DFT results

compound & symmetry & method & E$_{hull}$ [meV per atom] & crystal binding energy relative to isolated atoms [eV/atom] & total DOS at the Fermi energy [per eV per atom] & bare Sommerfeld coefficient [mJ/(mol K²)] & crystal density [g cm⁻³] \\
\hline
Ca$_2$Ag$_2$In & #71 & DFT-r2SCAN & 0.0 & 2.88 & 0.42 & 4.90 & 5.41 \\
ZrRh$_3$Al$_2$ & #123 & DFT-r2SCAN & 52 & 5.90 & 0.42 & 5.88 & 8.59 \\